When Cu$_4$Al in which antimony replaces 1 of 4 aluminum atoms is calculated with r2SCAN, the excess volume relative to the pure elements is -3.51 %, the ΔH$_f$ is -0.0602 eV/atom and the energy above competing phases is 0.061 eV/atom. When Cu$_3$Sn with 6 of 30 Cu atoms replaced by Zn and 2 of 10 Sn atoms by Al is calculated with r2SCAN (remark: it fails the test of stability), the excess volume relative to the pure elements is -7.10 %, the ΔH$_f$ is -0.0224 eV/atom and the energy above competing phases is 0.072 eV/atom.